{"compound": "ThRuGe2 (101)", "space_group": "Pnma", "method": "RPBE", "energy of carbon adsorption with the revised Perdew–Burke–Ernzerhof (RPBE) functional [eV]": 2.13}
{"compound": "LaNi2Sn2 (100)", "space_group": "P4/nmm", "method": "RPBE", "energy of carbon adsorption with the revised Perdew–Burke–Ernzerhof (RPBE) functional [eV]": 2.33}
{"compound": "L21 Co2ZnGe (110)", "method": "RPBE", "energy of carbon adsorption with the revised Perdew–Burke–Ernzerhof (RPBE) functional [eV]": 2.17, "RPBE Ead(CH3) [eV]": 0.98, "difference in adsorption energy (C minus CH3) calculated with the RPBE functional [eV]": 1.19}
{"compound": "Zr2Pt2In", "space_group": "P4/mbm", "system": "(201) surface", "method": "RPBE", "energy of carbon adsorption with the revised Perdew–Burke–Ernzerhof (RPBE) functional [eV]": 2.21}